La3MgNi8 in R3m by r²SCAN => DOS(E$_F$) 0.51 per eV per atom
Ni$_2$PtCu$_3$ in R-3m by r²SCAN => DOS(E$_F$) 0.69 per eV per atom
La2Pd5Cu2In in P4/mbm by r²SCAN => DOS(E$_F$) 0.33 per eV per atom
YVSn in P4/nmm by r²SCAN => DOS(E$_F$) 0.93 per eV per atom
ErRh3Si2 in Imma by r²SCAN => DOS(E$_F$) 0.15 per eV per atom
SrCaAgAu in Amm2 by r²SCAN => DOS(E$_F$) 0.61 per eV per atom
BaNi$_2$Cu in R-3m by r²SCAN => DOS(E$_F$) 0.63 per eV per atom
MgMnAs in P4/nmm by r²SCAN => DOS(E$_F$) 0.44 per eV per atom
Ca2PtCu3Sn4 in P-4m2 by r²SCAN => DOS(E$_F$) 0.42 per eV per atom
YAg5Al2 in Immm by r²SCAN => DOS(E$_F$) 0.38 per eV per atom
WNi$_6$Ag in P4/mmm by r²SCAN => DOS(E$_F$) 0.46 per eV per atom
BaCu$_4$As$_2$ in Cmmm by r²SCAN => DOS(E$_F$) 0.40 per eV per atom